Calculated properties

1. Ba2HgSn (space group Fm-3m): r2SCAN bulk modulus B 28 GPa
2. Zr4Zn2In (space group Cc): r2SCAN plasma frequency 1.20 eV, √⟨v_F²⟩ 1.46 ×10⁵ m/s, bulk resistivity × electron mean free path 54.0 ×10⁻¹⁶ Ω m², minimum unscreened plasma frequency 0.95 eV, maximum plasma frequency 1.36 eV, resistivity–mean free path product along the best axis 43.6 ×10⁻¹⁶ Ω m²
3. Au2Sn (space group P-3m1, No. 164): G0W0@r2SCAN τe at 2 eV (G₀W₀) 12.0 fs, G₀W₀ IMFP for 2 eV electrons 18.3 nm, G₀W₀ IMFP for 5 eV electrons 3.8 nm, τh at 2 eV (G₀W₀) 12.0 fs, inelastic scattering length of holes at 2 eV in the G0W0 approximation 14.7 nm
4. Ca2Ag (space group I4/mcm, No. 140): HSE06 calculated energy band gap 0.00 eV
5. Zr3Fe2Co (space group Cmmm, No. 65): r2SCAN+SOC Co orbital moment for magnetization along the c axis 0.051 μB, orbital moment μL of Co for spins parallel to the a axis 0.050 μB
6. Mg3SeS2 (space group Immm, No. 71): r2SCAN bandgap pressure coefficient αP 29.2 meV/GPa, calculated band gap volume deformation potential -2.18 eV, calculated volume deformation potential of the minimum direct band gap -2.27 eV, bulk modulus B 74.5 GPa
7. Mn3CoPd2 (space group P4/mmm): r2SCAN bulk modulus B 151 GPa
8. Ca2NiPtO6 (space group P21/c): r2SCAN+U average on-site IFC (Ca) 120 N/m, average on-site IFC (Ni) 182 N/m, average on-site IFC (Pt) 624 N/m, average on-site IFC (O) 168 N/m
9. (01-12) 3R-cuprous chromite surface, top layer O, then CuCr: r2SCAN+U energy of occupied surface states above the valence band maximum 0.38 eV, unoccupied surface-state depth (Ec − Ess) 0.28 eV, mean tensile surface stress (τ11 + τ22)/2 0.6 N/m
10. La2Cu2Ag (space group P4/mbm, No. 127): r2SCAN average volume per atom 23.3 Å³ per atom
11. AmZrF6 (space group Cmme, No. 67): r2SCAN shifted to the HSE06 gap static index of refraction (electronic only) 1.81, clamped-ion dielectric permittivity ε(∞) 3.27, index of refraction n for 589 nm light 2.19, long-wavelength birefringence 0.022, birefringence at a wavelength of 589 nm 0.097, photon energy hν at the 1 per micron onset of direct absorption 2.17 eV
12. F-43m CdSe(110) on F-43m CuI(110): r2SCAN+rVV10 work of interfacial separation 0.734 J/m2, shortest interfacial contact distance 2.35 Å, interface dipole Δ 0.0986 eV